Computed values

crystal	symmetry	theory	cell volume [Å³]	number of formula units Z
RaThBr6	C2/c, #15	r2SCAN meta-GGA	1280	4